First-principles data

formula; space group; functional; cell volume V [Å³]; number of atoms in the cell
hexagonal VNbN2; P-6m2; PBE; 38.86; 4
orthorhombic InNbI8; Cmcm; r2SCAN+rVV10; 1652; 40